Computed values

Nb₂TiVS₅O₃ (Cm) was studied in hybrid DFT (HSE06) (remark: another spin order may be lower), where its net magnetic moment equals 2.11 μB/formula unit.

Within DFT (r2SCAN), CaHf₄As₅ (I4/m) is found to have a net magnetic moment of 0.00 μB/formula unit.